formula	symmetry	theory	result
Ba₃Rh₇Si₂	R3̄m, #166	r²SCAN	unscreened plasma energy of free electrons 2.67 eV; lowest plasmon 11.49 eV; plasmonic quality −ε1/ε2 at 633 nm 0.20; sunlight absorbed by an opaque piece 41 %; daylight through a 10 nm film 30 %; width of hyperbolic range 0.00 eV
Y₃Rh₂Ge₇	Cmmm, #65	r²SCAN	unscreened plasma energy of free electrons 4.18 eV; least unscreened plasma energy over polarisations 2.78 eV; lowest plasmon 16.24 eV; plasmonic quality −ε1/ε2 at 633 nm 0.02; sunlight absorbed by an opaque piece 40 %; daylight through a 10 nm film 20 %
Ta₄CrMn₃	P4/mmm, #123	r²SCAN	unscreened plasma energy of free electrons 4.46 eV; least unscreened plasma energy over polarisations 3.92 eV; lowest plasmon 22.49 eV; sunlight absorbed by an opaque piece 44 %; daylight through a 10 nm film 13 %; width of hyperbolic range 0.00 eV
Ba₄CuAg₃	Pmm2, #25	r²SCAN	unscreened plasma energy of free electrons 3.52 eV; least unscreened plasma energy over polarisations 2.68 eV; lowest plasmon 7.48 eV; plasmonic quality −ε1/ε2 at 633 nm 0.63; sunlight absorbed by an opaque piece 43 %; daylight through a 10 nm film 48 %
PtCu₆Zn	P4/mmm, #123	r²SCAN	unscreened plasma energy of free electrons 6.16 eV; least unscreened plasma energy over polarisations 6.03 eV; plasmonic quality −ε1/ε2 at 633 nm 1.0; sunlight absorbed by an opaque piece 25 %; daylight through a 10 nm film 32 %; width of hyperbolic range 0.00 eV
Ti3CBi	Cmcm	r²SCAN	unscreened plasma energy of free electrons 2.97 eV; least unscreened plasma energy over polarisations 1.79 eV; sunlight absorbed by an opaque piece 48 %; daylight through a 10 nm film 31 %; mean interband ε2 from 800 to 2500 nm 34
Sc3AsTe2	C2/m	r²SCAN	unscreened plasma energy of free electrons 3.13 eV; least unscreened plasma energy over polarisations 2.51 eV; lowest plasmon 17.19 eV; sunlight absorbed by an opaque piece 61 %; daylight through a 10 nm film 54 %; width of hyperbolic range 0.23 eV
La2IrPd	Amm2	r²SCAN	unscreened plasma energy of free electrons 4.45 eV; least unscreened plasma energy over polarisations 3.97 eV; lowest plasmon 10.77 eV; sunlight absorbed by an opaque piece 45 %; daylight through a 10 nm film 20 %; width of hyperbolic range 0.00 eV